{"compound": "Cu3Au-type ZrPt3", "method": "PBEsol", "lowest optical-branch frequency at the BZ center (negative for an imaginary mode) [cm⁻¹]": 117.1}
{"compound": "Fm-3m HoAs(100) on Pa-3 ZnSe2(100)", "method": "r2SCAN+rVV10", "shortest nearest-neighbor distance across the interface [Å]": 2.40, "interface dipole potential [eV]": -0.769}
{"compound": "interface of β-(AlxGa1−x)2O3 (x = 0.75) with β-(AlxGa1−x)2O3 (x = 0.375) on a (001) β-Al1.5Ga0.5O3 substrate", "method": "a dielectric-dependent hybrid+SOC", "conduction band discontinuity ΔEc (positive if higher in the second layer) [eV]": -0.744, "calculated band gap Eg of the first layer [eV]": 7.041, "calculated band gap Eg of the second layer [eV]": 6.108}
{"compound": "LiMgFeO3", "space_group": "C2", "system": "Co-on-Fe substitution (CoFe), 1/8 substitution", "method": "r2SCAN", "calculated max. energy gap near EF [eV]": 0.776, "calculated energy separation between the highest filled and lowest empty states [eV]": 0.682}
{"compound": "MnCoAs", "space_group": "Pnma", "method": "r2SCAN+SOC", "orbital magnetic moment of cobalt with spins along the b axis [μB]": 0.032}
{"compound": "I4/mmm TiGa3(001) on Fm-3m HoN(100)", "method": "r2SCAN+rVV10 with HSE06 band edges", "remark": "this method failed a lab check: a barrier's change between two metals on one substrate; 4f levels left out", "n-SBH [eV]": -0.304, "p-SBH [eV]": 1.13}
{"compound": "(111) pentlandite-type Co9Se8 surface", "system": "outermost layer Co, subsurface Co and 4 Se and, on the other side, outermost layer Co, subsurface 4 Se", "method": "r2SCAN", "surface energy γ̄ (mean of top and bottom surfaces) [J m-2]": 0.68, "mean surface stress (fxx + fyy)/2 (tension positive) [N/m]": -1.3}
{"compound": "Sr2TiSnO6", "space_group": "C2/m", "method": "r2SCAN+D3(BJ)-ATM", "formation energy per atom [eV atom⁻¹]": -3.0}